Computed values

HSE06 gives Cs<sub>4</sub>H<sub>2</sub>FBr (space group Pmmm) (remark: doubtful: the cell and its end members may not have kept one structure) a mixing enthalpy with respect to Pmmm Cs<sub>4</sub>H<sub>3</sub>Br and Pmmm Cs<sub>4</sub>F<sub>3</sub>Br of -8.716 meV atom⁻¹.